Simulation summary

crystal	symmetry	method	remark	result
GaB4P4Sb	I-4	PET-OMAD-S (machine-learned potential)	-	lowest optical phonon at the zone centre (negative if imaginary) 158.8 cm⁻¹; mean linear thermal expansion coefficient at 300 K 3.874 10⁻⁶/K; mean Grüneisen parameter at 300 K 0.739; heat capacity at constant pressure at 300 K 174.5 J/(mol K); entropy at 298.15 K 156.7 J/(mol K)
BaCa7	Fm-3m, No. 225	r²SCAN	-	energy above hull 21 meV/atom; cohesive energy 2.06 eV/atom; states at Fermi level 0.85 per eV per atom; unenhanced Sommerfeld coefficient 15.92 mJ/(mol K²); density 1.89 g/cm³
Ti4Ge3	I-43d	r2SCAN, harmonic, at constant volume	-	harmonic heat capacity at 298 K by r2SCAN 160.3 J/(mol K)
Ag5Zn8 with 8/16 of the Zn sublattice occupied by Al	-	r²SCAN	it fails the test of stability	volume change on forming from the elements 1.01 %; heat of formation 0.0353 eV/atom; energy above competing phases 0.062 eV/atom
HfZr5	P-62m, No. 189	r²SCAN	-	energy above hull 27 meV/atom; cohesive energy 5.79 eV/atom; states at Fermi level 0.75 per eV per atom; unenhanced Sommerfeld coefficient 10.62 mJ/(mol K²); density 7.53 g/cm³; formation energy with spin-orbit coupling 0.011 eV/atom
RhPS	P2_13, No. 198	GGA-PBEsol	-	lowest optical phonon at the zone centre (negative if imaginary) 167.7 cm⁻¹; mean linear thermal expansion coefficient at 300 K 5.666 10⁻⁶/K; mean Grüneisen parameter at 300 K 1.359; heat capacity at constant pressure at 300 K 62.25 J/(mol K); entropy at 298.15 K 57.63 J/(mol K)
Zr6Si2B	P-62m, No. 189	r²SCAN	-	energy above hull 68 meV/atom; cohesive energy 6.18 eV/atom; states at Fermi level 0.80 per eV per atom; unenhanced Sommerfeld coefficient 17.01 mJ/(mol K²); density 6.05 g/cm³
Ti6IrN4	Cmcm, No. 63	r²SCAN	-	energy above hull 29 meV/atom; cohesive energy 6.59 eV/atom; states at Fermi level 0.49 per eV per atom; unenhanced Sommerfeld coefficient 12.9 mJ/(mol K²); density 7.15 g/cm³; formation energy with spin-orbit coupling -1.641 eV/atom
ZrNbAg	P4/nmm, No. 129	r2SCAN, harmonic	-	ratio of the lowest phonon gap's upper edge to its lower (1 if there is no gap) by r2SCAN 1; zero-point energy by r2SCAN 25.9 meV per atom; vibrational entropy at 298 K by r2SCAN 110.4 J/(mol K)
Cu2Al3 with 2/8 of the Cu sublattice occupied by Pt	-	r²SCAN	-	volume change on forming from the elements 3.13 %; heat of formation -0.429 eV/atom; energy above competing phases 0.0074 eV/atom
Sc3RuCu2	P4/mmm, No. 123	r²SCAN	-	energy above hull 0.0 meV/atom; cohesive energy 4.78 eV/atom; states at Fermi level 0.60 per eV per atom; unenhanced Sommerfeld coefficient 8.52 mJ/(mol K²); density 5.99 g/cm³
Ni3Rh2Ga8	Cmmm, No. 65	r²SCAN	-	energy above hull 79 meV/atom; cohesive energy 4.09 eV/atom; states at Fermi level 0.43 per eV per atom; unenhanced Sommerfeld coefficient 13.3 mJ/(mol K²); density 8.16 g/cm³
AlWO4	C2/m, No. 12	first-order quasi-harmonic phonons in HSE06 (with r2SCAN's k-mesh correction)	-	mean linear thermal expansion at 300 K by HSE06 4.0 10⁻⁶/K; mean linear thermal expansion from 300 to 1000 K by HSE06 5.5 10⁻⁶/K; mean Grüneisen parameter at 300 K by HSE06 1.08; thermal pressure coefficient at 300 K by HSE06 3.10 MPa/K; Reuss bulk modulus at 300 K by HSE06 255.9 GPa; heat capacity at constant pressure at 300 K by HSE06 103.2 J/(mol K)
Gd2YIrAu2In3	Amm2, No. 38	r²SCAN	-	energy above hull 0.0 meV/atom; cohesive energy 4.53 eV/atom; states at Fermi level 0.57 per eV per atom; unenhanced Sommerfeld coefficient 12.06 mJ/(mol K²); density 10.88 g/cm³; formation energy with spin-orbit coupling -0.849 eV/atom
Ti2W2Mn	I4/mmm, No. 139	r²SCAN	-	energy above hull 39 meV/atom; cohesive energy 5.76 eV/atom; states at Fermi level 0.99 per eV per atom; unenhanced Sommerfeld coefficient 11.60 mJ/(mol K²); density 11.09 g/cm³; formation energy with spin-orbit coupling -0.042 eV/atom
Sc2FeIn	P4/mmm, No. 123	PBEsol+DMFT	-	electronic heat capacity coefficient γ 4.608 mJ/(mol K²)
kyawthuite (bismuth antimonate) (BiSbO4)	-	r2SCAN, harmonic	-	ratio of the lowest phonon gap's upper edge to its lower (1 if there is no gap) by r2SCAN 1.06; zero-point energy by r2SCAN 65.4 meV per atom; vibrational entropy at 298 K by r2SCAN 126.0 J/(mol K)
EuFeTeO6	P-31c, No. 163	r2SCAN+U	-	isochoric heat capacity (50 K) 27.0 J/(mol K); isochoric heat capacity (100 K) 68.4 J/(mol K); isochoric heat capacity (200 K) 134.1 J/(mol K); isochoric heat capacity (298 K) 170.1 J/(mol K); isochoric heat capacity (600 K) 207.9 J/(mol K); isochoric heat capacity (1000 K) 217.8 J/(mol K)
Ni3Ag2Cu2	I4mm, No. 107	PBEsol+DMFT	-	electronic heat capacity coefficient γ 33.726 mJ/(mol K²)
Mg4SeTe3	Cmmm, No. 65	PET-OMAD-S (machine-learned potential)	-	lowest optical phonon at the zone centre (negative if imaginary) 30.24 cm⁻¹; mean linear thermal expansion coefficient at 300 K 20.37 10⁻⁶/K; mean Grüneisen parameter at 300 K 1.942; heat capacity at constant pressure at 300 K 198.48 J/(mol K); entropy at 298.15 K 311.20 J/(mol K)
SrPt2Zn3	P6/mmm, No. 191	r²SCAN	-	energy above hull 0.0 meV/atom; cohesive energy 3.62 eV/atom; states at Fermi level 0.33 per eV per atom; unenhanced Sommerfeld coefficient 4.68 mJ/(mol K²); density 10.14 g/cm³; formation energy with spin-orbit coupling -0.666 eV/atom
HfV5Nb2Co4	I4/mmm, No. 139	PBEsol+DMFT	-	electronic heat capacity coefficient γ 104.08 mJ/(mol K²)
Nb2CoIr3	R-3m, No. 166	PBEsol+DMFT	-	electronic heat capacity coefficient γ 24.762 mJ/(mol K²)
YMnB4	Pbam, No. 55	r²SCAN	-	energy above hull 0.0 meV/atom; cohesive energy 6.01 eV/atom; states at Fermi level 0.26 per eV per atom; unenhanced Sommerfeld coefficient 3.66 mJ/(mol K²); density 5.33 g/cm³